DFT results

Q: What does PET-OMat-S (machine-learned potential) give for NiRh2Mo3 in P-6m2, #187 (remark: without LO-TO splitting)?
A: The highest-frequency Γ mode without LO–TO splitting is 238 1/cm.

Task: estimate the PET-OMat-S+D3(BJ) (machine-learned potential) result for C20H13Br2Sb in P-1, #2 (remark: doubtful: it relaxed to a cell whose proportions differ from the given one's by over 8%; without LO-TO splitting).
Answer: highest-frequency Γ mode without LO–TO splitting 3143 1/cm